Simulation summary

At the r2SCAN+rVV10 shifted to the HSE06 gap level, ScBaSe$_3$ (#12) shows a calculated absorption onset energy minus bandgap of 0.35 eV, a direct absorption edge (α = 10 μm⁻¹) of 2.75 eV, an optical absorption coefficient for vertical transitions at a wavelength of 589 nm of 0.00 per μm and a limiting efficiency of a 0.5-micrometre-thick solar cell based on the direct absorption spectrum of 8.5 %.
According to r2SCAN+rVV10 shifted to the HSE06 gap, BeRb$_4$Sb$_2$ (#166) has a calculated absorption onset energy minus bandgap of 0.69 eV, a direct absorption edge (α = 10 μm⁻¹) of 2.54 eV, an optical absorption coefficient for vertical transitions at a wavelength of 589 nm of 0.36 per μm and a limiting efficiency of a 0.5-micrometre-thick solar cell based on the direct absorption spectrum of 13.4 %.
According to r2SCAN+rVV10 shifted to the HSE06 gap, Sn$_2$In$_2$RbCl$_7$ (#44) has a calculated absorption onset energy minus bandgap of 0.01 eV, a direct absorption edge (α = 10 μm⁻¹) of 2.75 eV, an optical absorption coefficient for vertical transitions at a wavelength of 589 nm of 0.00 per μm and a limiting efficiency of a 0.5-micrometre-thick solar cell based on the direct absorption spectrum of 14.9 %.
At the r2SCAN+rVV10 shifted to the HSE06 gap level, ZrY$_2$Tl$_2$Se$_6$ (#12) shows a calculated absorption onset energy minus bandgap of 0.70 eV, a direct absorption edge (α = 10 μm⁻¹) of 2.74 eV, an optical absorption coefficient for vertical transitions at a wavelength of 589 nm of 0.00 per μm and a limiting efficiency of a 0.5-micrometre-thick solar cell based on the direct absorption spectrum of 11.6 %.
At the r2SCAN+rVV10 shifted to the HSE06 gap level, PrH$_2$I (#166) (remark: 4f levels left out) shows a calculated absorption onset energy minus bandgap of 0.28 eV, a direct absorption edge (α = 10 μm⁻¹) of 2.69 eV, an optical absorption coefficient for vertical transitions at a wavelength of 589 nm of 0.00 per μm and a limiting efficiency of a 0.5-micrometre-thick solar cell based on the direct absorption spectrum of 7.9 %.
At the r2SCAN+rVV10 shifted to the HSE06 gap level, NpIBr3 (Pmma) shows a calculated absorption onset energy minus bandgap of 0.44 eV, a direct absorption edge (α = 10 μm⁻¹) of 2.75 eV, an optical absorption coefficient for vertical transitions at a wavelength of 589 nm of 0.69 per μm and a limiting efficiency of a 0.5-micrometre-thick solar cell based on the direct absorption spectrum of 16.5 %.
At the r2SCAN+rVV10 shifted to the HSE06 gap level, AgAl3As2Te2 (P-4m2) shows a calculated absorption onset energy minus bandgap of 0.49 eV, a direct absorption edge (α = 10 μm⁻¹) of 3.37 eV, an optical absorption coefficient for vertical transitions at a wavelength of 589 nm of 1.3 per μm and a limiting efficiency of a 0.5-micrometre-thick solar cell based on the direct absorption spectrum of 17.4 %.
At the r2SCAN+rVV10 shifted to the HSE06 gap level, AuYCaTe$_2$Se (#63) shows a calculated absorption onset energy minus bandgap of 0.43 eV, a direct absorption edge (α = 10 μm⁻¹) of 2.32 eV, an optical absorption coefficient for vertical transitions at a wavelength of 589 nm of 7.3 per μm and a limiting efficiency of a 0.5-micrometre-thick solar cell based on the direct absorption spectrum of 22.2 %.
At the r2SCAN+rVV10 shifted to the HSE06 gap level, ZnCdAsI (#160) shows a calculated absorption onset energy minus bandgap of 0.06 eV, a direct absorption edge (α = 10 μm⁻¹) of 2.86 eV, an optical absorption coefficient for vertical transitions at a wavelength of 589 nm of 4.7 per μm and a limiting efficiency of a 0.5-micrometre-thick solar cell based on the direct absorption spectrum of 27.3 %.
According to r2SCAN shifted to the HSE06 gap, TiMnCsS$_3$ (#2) has a calculated absorption onset energy minus bandgap of 0.16 eV, an optical absorption coefficient for vertical transitions at a wavelength of 589 nm of 8.7 per μm and a limiting efficiency of a 0.5-micrometre-thick solar cell based on the direct absorption spectrum of 22.1 %.
According to r2SCAN+rVV10 shifted to the HSE06 gap, AuAgKBr$_6$ (#1) has a calculated absorption onset energy minus bandgap of 0.45 eV, a direct absorption edge (α = 10 μm⁻¹) of 1.60 eV and a limiting efficiency of a 0.5-micrometre-thick solar cell based on the direct absorption spectrum of 19.9 %.
At the r2SCAN+U shifted to the HSE06 gap level, MoZr$_2$Ba$_3$O$_9$ (#12) shows a calculated absorption onset energy minus bandgap of 1.89 eV, a direct absorption edge (α = 10 μm⁻¹) of 3.18 eV, an optical absorption coefficient for vertical transitions at a wavelength of 589 nm of 0.069 per μm and a limiting efficiency of a 0.5-micrometre-thick solar cell based on the direct absorption spectrum of 1.9 %.